Simulation summary

Calculations on Ba2ZnBiP in P21/m with r2SCAN+rVV10 and r2SCAN yield a hole Frohlich coupling of 0.687, a hole polaron binding of 12 meV, a hole polaron mass of 0.19 m_e and a mean longitudinal polar phonon of 18 meV.